DFT results

Within r2SCAN+rVV10, C$_{12}$H$_{12}$N$_{2}$O$_{2}$ (P2$_{1}$/c) is found to have a formation enthalpy of -0.15 eV/atom.
Within HSEsol, Pb$_{2}$S$_{2}$SeSn (P3m1) is found to have a volume per atom of 25.9 Å³ per atom.
yttrium aluminum boride (YAlB$_{4}$) (Pbam) was studied in DFT-r2SCAN, where its real relative permittivity (n² − k²) at 633 nm equals 0.00 and its imaginary permittivity ε″ at 633 nm equals 9.9.
molybdenum pentoxide (Mo$_{2}$O$_{5}$) (Pmmn) (at a temperature of 600 K) was studied in r2SCAN+U+rVV10, where its phonon frequency at which cumulative κ$_{lat}$ reaches 50% of the total equals 85 1/cm and its phonon frequency at which cumulative κ$_{lat}$ reaches 90% of the total equals 608 1/cm.